Simulation summary

CuNi₂TeO₆ in No. 1 by DFT-r2SCAN => unit cell volume (Z = 1) 104.6 Å³